Calculated properties

Calculations on CuMoO₄ (P1̄) with r2SCAN yield an energy above hull (E_hull) of 16 meV atom⁻¹, an atomization energy per atom of 5.11 eV per atom and a theoretical density of 4.84 g/cm3.
With r2SCAN+rVV10, we obtain for C₅H₅CoN₇O₂ (P2₁/c) an energy above hull (E_hull) of 370 meV atom⁻¹, an atomization energy per atom of 4.75 eV per atom and a theoretical density of 2.09 g/cm3.
Calculations on Mn(N₂H₅)Cl₃·2H₂O (P2₁/c) with r2SCAN+U+rVV10 yield an energy above hull (E_hull) of 83 meV atom⁻¹ and a theoretical density of 2.07 g/cm3.
Calculations on EuBi₂O₄Cl (P4/mmm) with r2SCAN yield an energy above hull (E_hull) of 0.0 meV atom⁻¹, an atomization energy per atom of 4.44 eV per atom, a theoretical density of 8.13 g/cm3 and a ΔH_f (incl. SOC) of -1.916 eV per atom.
Calculations on (NH4)2Cu(PO3F)2·2H2O (C2/m) with r2SCAN+rVV10 yield an energy above hull (E_hull) of 12 meV atom⁻¹, an atomization energy per atom of 4.07 eV per atom and a theoretical density of 2.39 g/cm3.
With r2SCAN, we obtain for AcZnAsO (P4/nmm) an energy above hull (E_hull) of 0.0 meV atom⁻¹, an atomization energy per atom of 4.75 eV per atom, a theoretical density of 7.80 g/cm3 and a ΔH_f (incl. SOC) of -2.068 eV per atom.
Calculations on K₂AgCdBr₅ (Cmc2₁) with r2SCAN+rVV10 yield an energy above hull (E_hull) of 26 meV atom⁻¹, an atomization energy per atom of 2.84 eV per atom and a theoretical density of 4.36 g/cm3.
With r2SCAN, we obtain for Lu5Ru2O12 (C2/m) an energy above hull (E_hull) of 0.0 meV atom⁻¹, an atomization energy per atom of 6.55 eV per atom and a theoretical density of 8.98 g/cm3.
Calculations on RbCu2ThCl8 (P-1) with r2SCAN+rVV10 yield an energy above hull (E_hull) of 100 meV atom⁻¹, an atomization energy per atom of 3.86 eV per atom, a theoretical density of 3.65 g/cm3 and a ΔH_f (incl. SOC) of -1.702 eV per atom.
With r2SCAN, we obtain for Sr6NbO8 (Fm-3m) an energy above hull (E_hull) of 65 meV atom⁻¹, an atomization energy per atom of 5.62 eV per atom and a theoretical density of 4.81 g/cm3.
With r2SCAN, we obtain for NaLaTe₂O₈ (I4̄) an energy above hull (E_hull) of 45 meV atom⁻¹, an atomization energy per atom of 4.46 eV per atom, a theoretical density of 5.37 g/cm3 and a ΔH_f (incl. SOC) of -1.762 eV per atom.
With r2SCAN+rVV10, we obtain for C₁₈H₁₀F₂N₂O₄ (P2₁/c) an energy above hull (E_hull) of 324 meV atom⁻¹, an atomization energy per atom of 5.40 eV per atom and a theoretical density of 1.71 g/cm3.
Calculations on WP₃O₉ (Cc) with r2SCAN+U yield an energy above hull (E_hull) of 0.0 meV atom⁻¹ and a theoretical density of 4.02 g/cm3.
Calculations on C₁₃H₈Co₂MoO₇ (P1̄) with r2SCAN+rVV10 yield an energy above hull (E_hull) of 343 meV atom⁻¹, an atomization energy per atom of 5.36 eV per atom and a theoretical density of 2.44 g/cm3.
With r2SCAN+rVV10, we obtain for Ag₂CuPdBr₆ (P1) an energy above hull (E_hull) of 47 meV atom⁻¹, an atomization energy per atom of 2.75 eV per atom and a theoretical density of 5.58 g/cm3.
Calculations on Ca₃YAs₃ (P2₁3) with r2SCAN yield an energy above hull (E_hull) of 4 meV atom⁻¹, an atomization energy per atom of 4.21 eV per atom and a theoretical density of 4.13 g/cm3.